{"compound": "silicon disulfide", "space_group": "P2_1/c, no. 14", "method": "HSE06+D3", "cell volume V (24 atoms) [Å³]": 536.6}
{"compound": "BaSr3Ir2O8", "space_group": "Amm2, no. 38", "method": "SevenNet-l3i5 (machine-learned potential)", "cell volume V [Å³]": 411.4, "number of atoms in the cell": 28}
{"compound": "CaWN2", "space_group": "P21/m", "method": "r²SCAN", "cell volume V (Z = 2) [Å³]": 92.08, "volume per atom [Å³]": 11.51}
{"compound": "Ga3AlN2As2", "space_group": "P3m1, no. 156", "method": "HSE", "cell volume V (8 atoms) [Å³]": 131.2, "volume per atom [Å³]": 16.41}
{"compound": "CrReO4", "space_group": "P-43m, no. 215", "method": "GGA-PBEsol", "cell volume V (Z = 1) [Å³]": 80.57}
{"compound": "MgZnIn", "space_group": "F-43m, no. 216", "method": "HSE", "cell volume V [Å³]": 265.7, "number of atoms in the cell": 12}
{"compound": "KNa2P", "space_group": "Fm-3m, no. 225", "method": "HSE", "cell volume V (Z = 4) [Å³]": 372.0, "volume per atom [Å³]": 23.25}
{"compound": "Ba2Fe2OSe2F2", "space_group": "I4/mmm, no. 139", "method": "GGA-PBEsol", "cell volume V [Å³]": 329.3, "number of atoms in the cell": 18, "volume per atom [Å³]": 18.30}